{"formula": "YAlH6", "sg": "R-3m", "xc": "evGW0 from r2SCAN", "lowest direct quasiparticle bandgap at the evGW₀ level [eV]": 4.70}